Q: What does r²SCAN+rVV10 give for Ba(SH)2 (barium hydrosulfide) [No. 164] (remark: has imaginary modes)?
A: The minimum phonon frequency (negative if imaginary) is -27 1/cm and the maximum phonon wavenumber is 2675 1/cm.

Task: estimate the r²SCAN+U result for Sr2Mn(BO3)2 [No. 166] (remark: has imaginary modes).
Answer: minimum phonon frequency (negative if imaginary) -27 1/cm, maximum phonon wavenumber 1363 1/cm and highest LO phonon frequency at Γ 1361 1/cm

Task: estimate the r²SCAN+U result for Sr3Mn2RhO9 [No. 164] (remark: has imaginary modes).
Answer: minimum phonon frequency (negative if imaginary) -114 1/cm

Q: What does r²SCAN give for CaYAl3O7 [No. 4] (remark: has imaginary modes)?
A: The minimum phonon frequency (negative if imaginary) is -42 1/cm, the maximum phonon wavenumber is 939 1/cm and the highest LO phonon frequency at Γ is 939 1/cm.